{"compound": "W3Ti2", "space_group": "R-3m, #166", "method": "r²SCAN", "W–W nearest-neighbor distance [angstrom]": 2.66, "closest Ti–W contact distance [angstrom]": 2.72}
{"compound": "C11H7N", "space_group": "P21, #4", "method": "r2SCAN+rVV10", "closest C–H contact distance [angstrom]": 1.08, "closest C–N contact distance [angstrom]": 1.16, "C–C nearest-neighbor distance [angstrom]": 1.37}
{"compound": "C14H18Cl2N2O2", "space_group": "P-1, #2", "method": "r2SCAN+rVV10", "closest H–N contact distance [angstrom]": 1.04, "closest C–H contact distance [angstrom]": 1.08, "closest C–O contact distance [angstrom]": 1.35, "C–C nearest-neighbor distance [angstrom]": 1.38, "closest H–Cl contact distance [angstrom]": 2.08}
{"compound": "ReMgBa2N4", "space_group": "P21/m, #11", "method": "r²SCAN", "closest Re–N contact distance [angstrom]": 1.82, "closest Mg–N contact distance [angstrom]": 2.05, "closest Ba–N contact distance [angstrom]": 2.83}
{"compound": "Cd2Yb", "space_group": "P63/mmc, #194", "method": "r²SCAN", "Cd–Cd nearest-neighbor distance [angstrom]": 2.90, "closest Yb–Cd contact distance [angstrom]": 3.38}
{"compound": "CrMnCoO4", "space_group": "P4122, #91", "method": "r2SCAN+U", "closest Co–O contact distance [angstrom]": 1.93, "closest Cr–O contact distance [angstrom]": 1.99, "closest Mn–O contact distance [angstrom]": 2.01}
{"compound": "LaNi5Ge3", "space_group": "Cmcm", "method": "r²SCAN", "closest Ni–Ge contact distance [angstrom]": 2.27, "closest La–Ge contact distance [angstrom]": 3.16}
{"compound": "VZrRbF7", "space_group": "Cmcm, #63", "method": "r2SCAN+U", "closest Zr–F contact distance [angstrom]": 2.03, "closest V–F contact distance [angstrom]": 2.05, "closest Rb–F contact distance [angstrom]": 2.87}
{"compound": "Zr4SiC2As", "space_group": "P-6m2, #187", "method": "r²SCAN", "closest Zr–C contact distance [angstrom]": 2.34, "closest Zr–As contact distance [angstrom]": 2.74, "closest Zr–Si contact distance [angstrom]": 2.85}
{"compound": "Pd3Zr5", "space_group": "Pmmm, #47", "method": "r²SCAN", "closest Zr–Pd contact distance [angstrom]": 2.81}
{"compound": "PbNa2KF8", "space_group": "P2/m, #10", "method": "r²SCAN", "F–F nearest-neighbor distance [angstrom]": 1.97, "closest Pb–F contact distance [angstrom]": 2.08, "closest Na–F contact distance [angstrom]": 2.24, "closest K–F contact distance [angstrom]": 2.67}
{"compound": "Ba4YMg5", "space_group": "P4/mmm", "method": "r²SCAN", "Mg–Mg nearest-neighbor distance [angstrom]": 3.26, "closest Y–Mg contact distance [angstrom]": 3.37, "closest Ba–Mg contact distance [angstrom]": 3.75}
{"compound": "Ga2Au3Pd2", "space_group": "C2/m, #12", "method": "r²SCAN", "closest Pd–Ga contact distance [angstrom]": 2.57, "closest Au–Ga contact distance [angstrom]": 2.63}
{"compound": "AmB3F12", "space_group": "P63/m, #176", "method": "r²SCAN", "closest B–F contact distance [angstrom]": 1.33, "closest Am–F contact distance [angstrom]": 2.41}
{"compound": "C17H16OS", "space_group": "P-1, #2", "method": "r2SCAN+rVV10", "closest C–H contact distance [angstrom]": 1.08, "closest C–O contact distance [angstrom]": 1.22, "C–C nearest-neighbor distance [angstrom]": 1.39, "closest C–S contact distance [angstrom]": 1.82}
{"compound": "Bi2Mg", "space_group": "I4/mmm, #139", "method": "r2SCAN+rVV10", "closest Mg–Bi contact distance [angstrom]": 3.12}
{"compound": "CaHgSi", "space_group": "Cmcm", "method": "r²SCAN", "Si–Si nearest-neighbor distance [angstrom]": 2.38, "closest Hg–Si contact distance [angstrom]": 2.78, "closest Ca–Si contact distance [angstrom]": 3.07}
{"compound": "P4ON6", "space_group": "Pc, #7", "method": "r²SCAN", "closest P–N contact distance [angstrom]": 1.52, "closest P–O contact distance [angstrom]": 1.58}
{"compound": "Pt4ZrHf2Sb4", "space_group": "I-42m, #121", "method": "r²SCAN", "closest Hf–Pt contact distance [angstrom]": 2.69, "closest Zr–Pt contact distance [angstrom]": 2.69, "closest Pt–Sb contact distance [angstrom]": 2.70}
{"compound": "AuNb4B2S", "space_group": "P-6m2, #187", "method": "r²SCAN", "closest Nb–B contact distance [angstrom]": 2.23, "closest Nb–S contact distance [angstrom]": 2.56, "closest Nb–Au contact distance [angstrom]": 2.90}
{"compound": "C4H8Br2N4", "space_group": "P21/c, #14", "method": "r2SCAN+rVV10", "closest H–N contact distance [angstrom]": 1.03, "closest C–H contact distance [angstrom]": 1.08, "closest C–N contact distance [angstrom]": 1.31, "closest C–Br contact distance [angstrom]": 1.97, "closest H–Br contact distance [angstrom]": 2.35}
{"compound": "IrLaCN", "space_group": "P4/nmm, #129", "method": "r²SCAN", "closest C–N contact distance [angstrom]": 1.38, "closest Ir–C contact distance [angstrom]": 2.24, "closest La–N contact distance [angstrom]": 2.56}
{"compound": "Co5AgSe8", "space_group": "Cm, #8", "method": "r²SCAN", "closest Co–Se contact distance [angstrom]": 2.32, "closest Ag–Se contact distance [angstrom]": 2.64}
{"compound": "ZrPdBa2Se5", "space_group": "Cmc21, #36", "method": "r2SCAN+rVV10", "closest Pd–Se contact distance [angstrom]": 2.48, "closest Zr–Se contact distance [angstrom]": 2.68, "closest Ba–Se contact distance [angstrom]": 3.18}